crystal & space group & system & method & remark & lowest zone-centre optic mode frequency (negative when imaginary) [cm^-1] \\
\hline
AlAs4BIn2 & Amm2, #38 & ε_biax = +2.25% in the (001) plane & r²SCAN & - & 50.77 \\
ordered In2Se2.5S0.5 & Pm, #6 & at the lattice parameters of Sc4Se5S & GGA-PBEsol & - & 34.86 \\
magnesium cadmium telluride (MgCd5Te6) & C222, #21 & under +3% shear between [010] and [001] & HSE06 & - & 37.72 \\
Sc2Ru2Al & Immm & +1.6% biaxial strain in the (001) plane, other dimensions held & GGA-PBEsol & - & 108.6 \\
lithium scandium bismuth oxide (LiScBi2O6) & R3, #146 & - & GGA-PBEsol & - & 112.7 \\
intermetallic ZnHg2Cu3 & P-3m1, #164 & - & GGA-PBEsol & - & 55.72 \\
BGa2InPSb3 & Cm, #8 & at the lattice parameters of InGa2BAs3P & PET-OMAD-S (machine-learned potential) & - & -38.41 \\
intermetallic Pt3Ni2Au & P4/mmm, #123 & under 7.5 GPa & HSE06 & doubtful & -302.1 \\